DFT results

## Na3MoO4Cl (space group P4/nmm), at 300 K
DFT-r2SCAN results
lattice thermal conductivity: 1.2 W/(m K)
lattice thermal conductivity in 100 nm grains: 1.1 W/(m K)
lattice thermal diffusivity: 0.59 mm²/s
isochoric heat capacity: 2.08 MJ/(m³ K)

## NaO₁₂Sb₃Sr₄ (space group No. 14), T/K = 300
DFT-r2SCAN results
lattice thermal conductivity: 2.3 W/(m K)
isotopically pure lattice thermal conductivity: 2.3 W/(m K)
lattice thermal conductivity in 100 nm grains: 1.8 W/(m K)
lattice thermal diffusivity: 0.91 mm²/s
isochoric heat capacity: 2.49 MJ/(m³ K)
heat capacity weighted anharmonic linewidth percent of frequency: 3.2

## lanthanum chromium borate (LaCr₃(BO₃)₄) (space group No. 155), T/K = 600
r2SCAN+U results
lattice thermal conductivity: 4.1 W/(m K)
isotopically pure lattice thermal conductivity: 4.1 W/(m K)
lattice thermal conductivity in 100 nm grains: 3.5 W/(m K)
lattice thermal diffusivity: 1.2 mm²/s
isochoric heat capacity: 3.48 MJ/(m³ K)
heat capacity weighted anharmonic linewidth percent of frequency: 2.3

## CrO₈Sr₄Ta (space group No. 65), T/K = 300
r2SCAN+U results
lattice thermal conductivity: 4.1 W/(m K)
isotopically pure lattice thermal conductivity: 4.1 W/(m K)
lattice thermal conductivity in 100 nm grains: 3.1 W/(m K)
lattice thermal diffusivity: 1.7 mm²/s
isochoric heat capacity: 2.44 MJ/(m³ K)
heat capacity weighted anharmonic linewidth percent of frequency: 2.9

## BaS₃Sn (space group No. 62), T/K = 600
r2SCAN+rVV10 results
lattice thermal conductivity: 1.4 W/(m K)
isotopically pure lattice thermal conductivity: 1.4 W/(m K)
lattice thermal conductivity in 100 nm grains: 1.2 W/(m K)
lattice thermal diffusivity: 0.86 mm²/s
isochoric heat capacity: 1.66 MJ/(m³ K)
heat capacity weighted anharmonic linewidth percent of frequency: 4.7

## zirconium disulfide (ZrS₂) (space group No. 166), T/K = 300
r2SCAN+rVV10 results
lattice thermal conductivity: 10 W/(m K)
isotopically pure lattice thermal conductivity: 10 W/(m K)
lattice thermal conductivity in 100 nm grains: 5.8 W/(m K)
lattice thermal diffusivity: 6.2 mm²/s
isochoric heat capacity: 1.62 MJ/(m³ K)
heat capacity weighted anharmonic linewidth percent of frequency: 4.4
lab value: ZrS2 (P-3m1): thermal conductivity = 2.22 W/(m K)

## LiZnPS4 (space group I-4), at 300 K
DFT-r2SCAN results
lattice thermal conductivity: 5.0 W/(m K)
isotopically pure lattice thermal conductivity: 5.1 W/(m K)
lattice thermal conductivity in 100 nm grains: 2.9 W/(m K)
lattice thermal diffusivity: 3.1 mm²/s
isochoric heat capacity: 1.64 MJ/(m³ K)
heat capacity weighted anharmonic linewidth percent of frequency: 1.9

## MnO₈Sr₄Ti (space group No. 65), T/K = 300
r2SCAN+U results
lattice thermal conductivity: 7.5 W/(m K)
isotopically pure lattice thermal conductivity: 7.6 W/(m K)
lattice thermal conductivity in 100 nm grains: 5.0 W/(m K)
lattice thermal diffusivity: 3.0 mm²/s
isochoric heat capacity: 2.55 MJ/(m³ K)
heat capacity weighted anharmonic linewidth percent of frequency: 2.2